Q: What does PET-MAD-S 1.6 (machine-learned potential) give for AuHf<sub>2</sub>Pt<sub>3</sub>Zr<sub>2</sub> (#38)?
A: The cell volume per atom is 19 A^3/atom.

Q: What does r²SCAN + spin-orbit coupling give for holes in TaVO5 (P4/n)?
A: The thermopower at 300 K for a doping level of 1e+18 cm⁻³ is 742 μV/K, the thermopower at 300 K for a doping level of 1e+19 cm⁻³ is 544 μV/K, the thermopower at 300 K for a doping level of 1e+20 cm⁻³ is 346 μV/K and the thermopower at 300 K for a doping level of 1e+21 cm⁻³ is 151 μV/K.

Task: estimate the r²SCAN result for CaCu<sub>5</sub>In<sub>2</sub> (#71).
Answer: avg. Bader vol. (Ca) 14.1 Å3, avg. Bader vol. (Cu) 16.1 Å3 and avg. Bader vol. (In) 22.8 Å3

Task: estimate the r²SCAN+rVV10 result for Br<sub>6</sub>Pb<sub>4</sub>S (#8).
Answer: electron effective mass 0.37 m0

Task: estimate the HSE06 result for ZnInAlS4 (I-4).
Answer: theoretical E<sub>gap</sub> 3.3 eV

Task: estimate the PBEsol result for LiMg<sub>3</sub>O<sub>4</sub>Rb (#8).
Answer: cell volume per atom 13 A^3/atom

Task: estimate the r²SCAN result for Ba<sub>2</sub>GaMg<sub>2</sub> (#15).
Answer: interband ε<sub>2</sub> at 0.5 eV 40, interband ε<sub>2</sub> at 0.75 eV 34, interband ε<sub>2</sub> at 1 eV 35, interband ε<sub>2</sub> at 1.25 eV 28, interband ε<sub>2</sub> at 1.5 eV 23 and interband ε<sub>2</sub> at 2 eV 17

Task: estimate the SOGGA result for BaC<sub>2</sub>Fe<sub>2</sub> (#139).
Answer: theoretical E<sub>gap</sub> 0.0 eV

Task: estimate the PBEsol result for magnesium cyanamide (#166) (-2% equibiaxial strain in (0001)).
Answer: lowest Γ-point phonon frequency excluding acoustic modes (imaginary reported as negative) 266.5 1/cm, orientationally averaged electronic relative permittivity ε<sub>r</sub>,∞ 3.401, n<sub>∞</sub> (orientational average) 1.844 and optical anisotropy Δn (n<sub>e</sub> − n<sub>o</sub>) 0.550

Q: What does r²SCAN give for Zr2CoGa2 (C2/m)?
A: The resistivity × MFP, worst axis is 42.6 ×10⁻¹⁶ Ω m².

Task: estimate the HSE06 result for Co<sub>8</sub>NiRh<sub>2</sub> (#12) (remark: doubtful: it includes the strain energy of another functional's geometry).
Answer: formation energy per atom -0.2 eV/atom

Q: What does r²SCAN give for InHf3N2 (P63/mmc)?
A: The incompressibility is 184 GPa.

Q: What does r²SCAN+U give for AlF<sub>5</sub>Fe (#71)?
A: The Weiss temperature θ<sub>W</sub> is -3.9 K.

Q: What does r²SCAN give for P substituting for Se in Hf2N2Se (Immm) (1 in 5)?
A: The total magnetic moment per cell is 1 μ_B and the largest atomic spin magnetic moment is 0.545 μ_B.

Task: estimate the r²SCAN+rVV10 result for TeSe2 (C2) (at 600 K).
Answer: frequency at which the normalised accumulated lattice thermal conductivity for 100 nm crystallites reaches 50% 38 1/cm and frequency at which the normalised accumulated lattice thermal conductivity for 100 nm crystallites reaches 90% 86 1/cm

Q: What does r²SCAN give for Ni<sub>3</sub>PtY<sub>4</sub> (#6)?
A: The DOS at E<sub>F</sub> with SOC is 0.68 per eV per atom and the cohesive energy including spin-orbit coupling is 5.01 eV/atom.

Task: estimate the r²SCAN+rVV10 result for C<sub>6</sub>H<sub>12</sub>N<sub>4</sub>O<sub>6</sub> (#14).
Answer: formation energy per atom -0.6 eV/atom

Task: estimate the r²SCAN result for Ga<sub>4</sub>Pd<sub>3</sub>SiSr<sub>2</sub> (#115).
Answer: interband ε<sub>2</sub> at 0.5 eV 75, interband ε<sub>2</sub> at 0.75 eV 54, interband ε<sub>2</sub> at 1 eV 46, interband ε<sub>2</sub> at 1.25 eV 26, interband ε<sub>2</sub> at 1.5 eV 20 and interband ε<sub>2</sub> at 2 eV 16

Task: estimate the r²SCAN+rVV10 result for BaTiO<sub>3</sub>(100) (Amm2) deposited on MoSe<sub>2</sub>(0001) (P6<sub>3</sub>/mmc).
Answer: interfacial work of separation 0.52 J m-2 and shortest nearest-neighbour distance across the interface 2.98 Å

Task: estimate the r²SCAN result for Hf<sub>4</sub>InSn (#65).
Answer: theoretical energy gap including spin-orbit interaction 0.00 eV

Task: estimate the r²SCAN result for GaHf<sub>3</sub>Pd<sub>12</sub> (#123).
Answer: cell volume per atom 16 A^3/atom

Task: estimate the HSE06 result for W on Hf's site next to a vacancy of Hf in monoclinic HfO2 (P21/c) (remark: W_Hf–v_Hf(+2) can rearrange into a lower defect; the host may rearrange around W_Hf–v_Hf(+2); a lower state of W_Hf–v_Hf(+2) may be missing; W_Hf–v_Hf can rearrange into a lower defect; shallow levels aren't counted).
Answer: max. stable charge state 2 e

Q: What does r²SCAN+rVV10 give for a-Hf<sub>0.74</sub>Ti<sub>0.15</sub>Sc<sub>0.11</sub>O<sub>1.945</sub> (remark: a learned potential made the glass)?
A: The glass-limit thermal conductivity at 300 K from Cahill's formula is 0.99 W m⁻¹ K⁻¹, the high-T Cahill-Watson-Pohl minimum thermal conductivity is 1.1 W m⁻¹ K⁻¹, the longitudinal wave velocity is 5.10 km s⁻¹ and the shear wave velocity is 2.70 km s⁻¹.

Task: estimate the PBEsol+DMFT result for ZrMnZn3Hg (R3m) (+1.6% uniaxial strain along [0001]).
Answer: largest long-lived d-shell local moment in the paramagnetic state 2.322 μ_B and maximum equal-time d-shell moment 2.929 μ_B